Formula	Space group	System	Functional	Average lattice thermal conductivity at 300 K (BTE, r2SCAN) with the atomic mass of one element changed [W/(m K)]	Largest eigenvalue of κ$_{lat}$ (r2SCAN, phonon BTE, T = 300 K, one element's mass altered) [W/(m K)]	Lowest directional κ$_L$ at 300 K (r2SCAN, phonon BTE, mass of one element altered) [W/(m K)]	κ$_{lat}$ anisotropy ratio (max/min) at 300 K from the r2SCAN phonon BTE with mass substitution on a single element	r2SCAN BTE isotope-pure κ$_{ph}$ at T = 300 K, averaged over directions, with one element assigned a different mass [W/(m K)]	r²SCAN BTE mode-averaged phonon linewidth normalized by frequency at 300 K with mass substitution on one element [%]
SmS2	C2/m	temperature: 300, mass of: S, mass: 133.0	Boltzmann equation in r²SCAN, with S's mass set to 133	4.89	5.39	4.19	1.29	4.95	1.21